Computed values

1. Ruddlesden-Popper Ba$_{2}$O$_{4}$Zr: rigid-ion Morse (force field) conventional cell volume (14 atoms) 238.5 Å³
2. monoclinic Co$_{3}$O$_{6}$Sr (C2/m): r2SCAN meta-GGA conventional cell volume 236.2 Å³, number of formula units Z 2
3. hexagonal HfN$_{2}$Sc (P6$_{3}$/mmc): r2SCAN+rVV10 conventional cell volume 91.89 Å³, number of formula units Z 2
4. orthorhombic Al$_{4}$Rh$_{3}$ (Cmmm): r2SCAN meta-GGA conventional cell volume 205.7 Å³, number of formula units Z 2
5. tetragonal Ru$_{2}$SiV (P4$_{2}$/mmc): GGA-PBEsol conventional cell volume (Z = 4) 203.4 Å³
6. hexagonal MoN$_{4}$Ti$_{3}$ (P6$_{3}$/mmc): r2SCAN meta-GGA conventional cell volume (Z = 2) 153.6 Å³
7. monoclinic ordered Ga$_{0.5}$Al$_{0.5}$N (Cm): PET-OMAD-S (machine-learned potential) conventional cell volume 262.2 Å³, number of atoms in the cell 24
8. tetragonal AgCsF$_{3}$ (I4/mcm): CHGNet 0.3.0 (machine-learned potential) conventional cell volume (20 atoms) 395.1 Å³
9. Si2C2H (P-3m1): r2SCAN+rVV10 conventional cell volume 102.2 Å³, number of atoms in the cell 10, volume per atom 10.22 Å³
10. cubic perovskite CdTiO3 (Pm-3m): GGA-PBEsol conventional cell volume 56.57 Å³, number of formula units Z 1, volume per atom 11.31 Å³
11. monoclinic Ge$_{12}$Si$_{3}$Sn (Pm): r2SCAN meta-GGA conventional cell volume 367.1 Å³, number of formula units Z 1
12. hexagonal PVZr (P-62m): rMS-RPBEl (remark: doubtful) conventional cell volume 139.7 Å³, number of formula units Z 3
13. orthorhombic N (Cmcm): r2SCAN+D3(BJ) conventional cell volume (8 atoms) 155.4 Å³
14. Cs2NpBr6 (Fm-3m): LDA+U conventional cell volume (36 atoms) 1219 Å³
15. trigonal Nb$_{2}$S$_{5}$ (P321): r2SCAN+D4 conventional cell volume 220.4 Å³, number of atoms in the cell 7, volume per atom 31.49 Å³
16. monoclinic AlCu$_{3}$Ni$_{2}$ (Pm): PET-OMat-S (machine-learned potential) conventional cell volume 142.4 Å³, number of formula units Z 2, volume per atom 11.86 Å³